formula	symmetry	case	theory	remark	workfunction [eV]
AgSbTe2	Fd-3m	(100) surface	DFT (r2SCAN)	-	4.46
Ca2Pt2Ga3Sn	Cm	(100) face, outermost layer Ca, subsurface Sn	DFT (r2SCAN)	-	2.94
A15 Nb3Al	Pm-3n	(221) face	DFT-PBEsol	-	3.96
La6Ag5Al	-	(010) film, about 8 Å thick ({110} on the underlying cubic axes), with Zn for the outermost Ag	PBEsol+D3(BJ)	-	3.10
Y8SiTe4Se3	R-3m	(10-11) surface, ending in half a plane of Y over TeSe2 (out of Te2Se2), 2 Y and 2 Y	r2SCAN+rVV10	-	2.24
Fe7Ir	I4/mmm	(100) surface, 4.0 Å film	hybrid DFT (HSE06)	doubtful	4.75
Ca4Cu	C2/m	(401) surface	DFT (r2SCAN)	-	2.82
CaPr2YZn2	P21/m	(101) face	DFT (r2SCAN)	-	3.08
Ta4BTe8	Pbam	(100) surface	r2SCAN+rVV10	-	5.13
CrTh2N3	Immm	(110) face	DFT (r2SCAN)	-	2.70
CaYAuSn	F-43m	(110) face, t_film = 7.8 Å	DFT (LDA)	-	3.69
Mn3B	P42/n	(101) face	DFT (r2SCAN)	-	4.20
SrPt4Ga2	P42/mnm	(001) face, t_film = 10.0 Å	r2SCAN+SOC	-	4.18
TbCo2B2	I4/mmm	(001) face, outermost layer B, subsurface 2 Co	DFT (r2SCAN)	-	5.47
HfCoSi	P4/nmm	(100) surface, 11.1 Å film	DFT (r2SCAN)	-	4.07
DyRh2Si2	I4/mmm	(100) surface, 4.0 Å film	DFT-PBEsol	-	4.30